formula, symmetry, method, remark, result
DyZrPb, P4/nmm, r2SCAN, -, density 9.54 g/cm³; energy above competing phases -13 meV/atom; states at Fermi level 0.57 per eV per atom
scandium carbodiimide, R-3c, r2SCAN+rVV10, -, density 2.38 g/cm³; energy above competing phases -57 meV/atom; cohesive energy 6.37 eV/atom
Sc2TaS5, P2/c, r2SCAN+rVV10, -, density 4.34 g/cm³; energy above competing phases 29 meV/atom; cohesive energy 5.83 eV/atom; states at Fermi level 0.15 per eV per atom
double perovskite Ba2CaIrO6, -, HSE06, -, density 6.88 g/cm³; energy above competing phases -85 meV/atom
Zr3As, I4/mmm, r2SCAN, -, density 7.02 g/cm³; cohesive energy 5.39 eV/atom; states at Fermi level 0.93 per eV per atom
MnVSe3F, Cm, r2SCAN+rVV10, -, density 5.29 g/cm³; states at Fermi level 0.33 per eV per atom
Fe15Ni, Pm-3m, r2SCAN, -, density 8.00 g/cm³
La2CdPbO4Br2, Amm2, r2SCAN, -, density 6.181 g/cm³; mean distance to the nearest neighbour 2.508 Å; lattice constant a 5.854 Å; lattice constant b 5.855 Å; lattice constant c 12.88 Å; mean distance from Pb to its 4 nearest neighbours 2.370 Å
Mg2Li, C2/c, r2SCAN, -, density 1.435 g/cm³; mean distance to the nearest neighbour 3.038 Å; lattice constant a 9.201 Å; lattice constant b 5.527 Å; lattice constant c 5.926 Å; β of the conventional cell 121.4 °
Mn3O(SeO3)3, C2/m, r2SCAN, -, density 4.20 g/cm³; energy above competing phases 35 meV/atom; cohesive energy 4.25 eV/atom; states at Fermi level 0.20 per eV per atom
a-Ge0.19Sb0.27Se0.54, -, r2SCAN+rVV10, a learned potential made the glass, density 5.02 g/cm³
Ag3O, P-31m, r2SCAN, -, density 9.25 g/cm³; energy above competing phases -17 meV/atom; cohesive energy 2.99 eV/atom; states at Fermi level 0.14 per eV per atom